{"formula": "ordered Cd0.25Hg0.25Zn0.5S", "sg": "Ama2", "xc": "Stillinger-Weber (force field)", "volume of the conventional unit cell [Å³]": 712.2, "number of atoms in the cell": 32, "volume per atom [Å³]": 22.26}
{"formula": "Sc2MnS4", "sg": "C2/m", "xc": "r2SCAN", "volume of the conventional unit cell (14 atoms) [Å³]": 283.5, "volume per atom [Å³]": 20.25}
{"formula": "Sn2Bi4Pb5Te11Se2", "sg": "P-1", "xc": "r2SCAN", "volume of the conventional unit cell [Å³]": 855.4, "number of formula units Z": 1}
{"formula": "SnMn2CoO6", "sg": "R3", "xc": "PBE", "volume of the conventional unit cell (hexagonal axes, 30 atoms) [Å³]": 323.9}
{"formula": "Ba7B4S13", "sg": "C2/c", "xc": "HSE06", "volume of the conventional unit cell [Å³]": 2519, "number of atoms in the cell": 96}
{"formula": "Ca2ScCoO5", "sg": "Ima2", "xc": "PBE+U", "volume of the conventional unit cell [Å³]": 479.5, "number of formula units Z": 4, "volume per atom [Å³]": 13.32}
{"formula": "In4Al4N2As3P3", "sg": "Cm", "xc": "PBEsol", "volume of the conventional unit cell [Å³]": 662.3, "number of formula units Z": 2}
{"formula": "PbAuZr", "sg": "P-6m2", "xc": "rev-vdW-DF2", "volume of the conventional unit cell [Å³]": 130.9, "number of formula units Z": 2}
{"formula": "KPS3", "sg": "C2/m", "xc": "PET-OMat-S (machine-learned potential)", "volume of the conventional unit cell [Å³]": 581.3, "number of formula units Z": 4}
{"formula": "lithium bismuthide (Li3Bi)", "sg": "Cmcm", "xc": "SevenNet-l3i5 (machine-learned potential)", "volume of the conventional unit cell (Z = 4) [Å³]": 340.5, "volume per atom [Å³]": 21.28}
{"formula": "AuPdPt4", "sg": "P2/m", "xc": "HSE06", "volume of the conventional unit cell (Z = 1) [Å³]": 92.75}
{"formula": "LuLaCrGa6", "sg": "F-43m", "xc": "PBE", "volume of the conventional unit cell [Å³]": 701.3, "number of atoms in the cell": 36}
{"formula": "Th2Si", "sg": "I4/mcm", "xc": "r2SCAN", "volume of the conventional unit cell (Z = 4) [Å³]": 327.2}
{"formula": "ilmenite magnesium metatitanate", "xc": "vdW-DF-cx", "volume of the conventional unit cell (hexagonal axes, Z = 6) [Å³]": 312.2, "volume per atom [Å³]": 10.41}
{"formula": "bismuth(III) oxide (Bi2O3)", "sg": "P-4b2", "xc": "PBEsol", "volume of the conventional unit cell [Å³]": 365.8, "number of atoms in the cell": 20}
{"formula": "InZnLaEu", "sg": "Imm2", "xc": "r2SCAN", "volume of the conventional unit cell [Å³]": 231.7, "number of atoms in the cell": 8}
{"formula": "TlYSe4", "sg": "I4/mcm", "xc": "r²SCAN+rVV10", "volume of the conventional unit cell (24 atoms) [Å³]": 636.5}
{"formula": "IrNbGe", "sg": "Pnma", "xc": "PBEsol", "volume of the conventional unit cell [Å³]": 184.3, "number of atoms in the cell": 12}
{"formula": "L21 InCu2La", "xc": "r2SCAN", "volume of the conventional unit cell [Å³]": 321.8, "number of formula units Z": 4}
{"formula": "L12 Fe3Pt", "sg": "Pm-3m", "xc": "PBEsol", "volume of the conventional unit cell [Å³]": 49.74, "number of atoms in the cell": 4}
{"formula": "MnNiO2F2", "sg": "P2/c", "xc": "r²SCAN+U", "volume of the conventional unit cell (Z = 2) [Å³]": 121.3}
{"formula": "SnCd4Ag7Ge4S16", "sg": "P1", "xc": "r²SCANh", "volume of the conventional unit cell [Å³]": 749.4, "number of formula units Z": 1}
{"formula": "W2SO5", "sg": "P4mm", "xc": "PBEsol", "volume of the conventional unit cell [Å³]": 142.2, "number of atoms in the cell": 8}
{"formula": "gallium(III) arsenide (GaAs)", "sg": "P63/mmc", "xc": "r2SCAN", "volume of the conventional unit cell (4 atoms) [Å³]": 76.61}